DFT results

When CsAgCd<sub>2</sub>F<sub>6</sub> (Pmc2<sub>1</sub>) is calculated with r2SCAN+rVV10, the total magnetic moment is 0.00 μB/formula unit.
When Mn<sub>6</sub>Al<sub>2</sub>GaSi<sub>3</sub> (Immm) is calculated with r²SCAN (remark: another spin order may be lower), the net moment is 14.44 μB/formula unit.
When SrBr<sub>2</sub>O<sub>4</sub> (Fddd) is calculated with r²SCAN, the total magnetization per formula unit is 0.00 μ_B.
When Sr<sub>4</sub>CoAu (P4/mmm) is calculated with LDA, the total spin moment is 0.00 μB per formula unit.